First-principles data

compound & space group & system & method & remark & result \\
\hline
BaGeRuO$_{6}$ & P312 & - & r2SCAN & - & E$_{form}$ -1.8 eV per atom \\
SrS3 & Aea2 & - & r2SCAN + SOC & - & intrinsic a-axis conductivity per unit relaxation time (σ$_{a}$/τ) at T = 900 K 0.0021 ×10¹⁸ per Ω m s; intrinsic σ/τ along b at 900 K 0.0031 ×10¹⁸ per Ω m s; ratio of c-axis electrical conductivity to relaxation time at 900 K without doping 0.0027 ×10¹⁸ per Ω m s \\
Na$_{2}$Cr(CO$_{3}$)(SO$_{4}$) & P2$_{1}$/m & - & r2SCAN+U & - & EFG tensor eigenvalue V$_{zz}$ for Na 1.12 ×10²¹ V/m²; Na quadrupolar asymmetry parameter η$_{Q}$ 0.94; size of the Na NMR quadrupolar coupling C$_{Q}$ 2.81 MHz; highest zero-field quadrupole resonance frequency of the Na nuclei 1.60 MHz; EFG tensor eigenvalue V$_{zz}$ for Cr -4.53 ×10²¹ V/m²; Cr quadrupolar asymmetry parameter η$_{Q}$ 0.69 \\
ScZr$_{4}$Zn$_{5}$ & P4/mmm & - & r2SCAN & - & bulk resistivity times mean free path along the axis where the product is largest 34.8 ×10⁻¹⁶ Ω m² \\
Rh$_{3}$Ni & I4/mmm & - & HSE06 & - & D(E) averaged from about 0.2 eV below to about 0.2 eV above E$_{F}$ 0.670 states/eV per atom; spin polarization ratio near the Fermi energy -27.37 %; maximum site-projected spin moment 1.195 μ_B \\
GaCr$_{5}$Se$_{8}$ & F$\bar{4}$3m & - & r2SCAN & - & centroid of the Ga-projected phonon DOS 161 cm⁻¹; centroid of the Cr-projected phonon DOS 209 cm⁻¹; centroid of the Se-projected phonon DOS 156 cm⁻¹ \\
germanium tetrachloride & I$\bar{4}$2m & - & LDA & - & E$_{form}$ -1.1 eV per atom \\
HfZrN$_{2}$ & P4/mmm & - & linear response in r2SCAN & - & electron-phonon coupling constant λ (r2SCAN) 0.89 \\
MgIn3O & Pm-3m & - & r2SCAN & - & volume 22 Å³ per atom \\
HfNbMo$_{14}$ & Cmmm & - & r2SCAN & - & theoretical energy band gap 0.0 eV \\
Na$_{2}$LiInBr$_{2}$Cl$_{4}$ & P1 & - & LDA & doubtful & directional harmonic mean hole mass ⟨1/m$_{h}$*⟩⁻¹ 2.318 m0 \\
MnFeCo$_{6}$(0 1 1) & Amm2 & top layer 2 Co, then 2 Co and FeCo & r2SCAN & - & E$_{vac}$ − E$_{F}$ 4.4 eV \\
Ni$_{2}$Fe$_{3}$Nb(PO$_{4}$)$_{6}$ & R3 & - & r2SCAN+U & - & bulk elastic modulus 140 GPa \\
K2Cu2GeBr6 & C2/m & - & r2SCAN+rVV10 & - & energy separation between the two highest valence bands 0.16 eV \\
Ga5Al4 & I4/mmm & - & r2SCAN & - & bare Drude plasma energy 11.14 eV; minimum unscreened ħω_p over polarizations 11.08 eV; lowest plasmon energy 14.55 eV; Q$_{LSP}$ (−ε′/ε″) at 633 nm 3.1; total solar absorptance of an opaque surface 7 %; visible light transmission (VLT) through a 10 nm film 7 % \\
Ca$_{2}$LaGa$_{4}$ & Immm & - & r2SCAN & - & stiffness coefficient c$_{44}$ 34.1 GPa; stiffness coefficient c$_{55}$ 41.3 GPa; stiffness coefficient c$_{66}$ 44.8 GPa \\